Computed values

Formula  Symmetry  Theory  Lowest zone-centre optical mode frequency calculated with r2SCAN (negative if imaginary) [1/cm]  max. phonon frequency at q = 0 (r2SCAN, without NAC) [1/cm]  ω_min at cell-doubling q-points (r2SCAN, negative if imaginary) [1/cm]  Frequency of the most unstable phonon mode from r2SCAN (negative, or 0 if all modes are stable) [1/cm]  Highest phonon frequency calculated with r2SCAN [1/cm]  Mean phonon wavenumber at the r²SCAN level [1/cm]
ThB₂O₅  C2/c  r2SCAN, harmonic  44  1452  24  0  1534  540